Computed values

Ti2CoIr2CuAl2 in No. 115
functional: r2SCAN meta-GGA
shear modulus of elasticity: 86.8 GPa
Young modulus: 228 GPa
Poisson coefficient: 0.31
ρ: 9.95 g/cm3
bulk modulus under hydrostatic loading: 200 GPa
universal elastic anisotropy index: 1.0

ZrPt2S5Se in No. 156
functional: TM
theoretical band gap: 0.3 eV

beryllium oxide (BeO) in No. 136
functional: WC
mh* (harmonic average over directions): 1.189 m_e
optical transition energy (median): 13.59 eV

Y2FeO5 in No. 62
functional: r2SCAN+U
enthalpy of formation: -3.0 eV/atom